| Compound | Space group | Method | Result |
|---|---|---|---|
| α-quartz GeO2 | P3121 | PBE+D3 | conventional cell volume 123.6 Å³; number of atoms in the cell 9; volume per atom 13.73 Å³ |
| LiBaSb | P63/mmc | r2SCAN+rVV10 | volume of the unit cell (6 atoms) 190.2 Å³ |